Computed values

- ScTi₄Ni₅ (#123): r2SCAN net spin moment 0.00 μ_B/atom
- Fe₂Ru₅Si (#55): r2SCAN (remark: not the ground state) net spin moment 0.71 μ_B/atom
- Mn₂Rh₃Sb (#164), ε_biax = +3% in the (0001) plane: PBEsol net spin moment 1.58 μ_B/atom
- SrFeNpO₅ (#15): r2SCAN+U net spin moment 0.62 μ_B/atom
- MnAl₂Sn (#2): r2SCAN net spin moment 0.00 μ_B/atom
- Co₃Cu (#194): SCAN+rVV10 net spin moment 1.40 μ_B/atom
- Mg2Co5CuB2 (Pbam): r2SCAN net spin moment 0.00 μ_B/atom
- Fe3NiSi4 (R3), at 2.5 GPa: GAM net spin moment 0.28 μ_B/atom
- YNbFe₁₀ (#47): r2SCAN net spin moment 1.91 μ_B/atom
- BaCr₂RuO₆ (#12): r2SCAN+U (remark: the magnetic order is undecided) net spin moment 0.40 μ_B/atom
- SrFe₂Rh₃ (#191): r2SCAN net spin moment 1.33 μ_B/atom
- Mg₂VO₃ (#8): r2SCAN+U net spin moment 0.00 μ_B/atom
- Sr₂Ag(PO₄)₂ (#12): r2SCAN net spin moment 0.00 μ_B/atom
- Ni₂SbO₃ (#2): r2SCAN+U net spin moment 0.00 μ_B/atom
- Sr2ScUO6 (P21/c): r2SCAN+U net spin moment 0.10 μ_B/atom
- half-Heusler NbCoSb (#216): r2SCAN net spin moment 0.33 μ_B/atom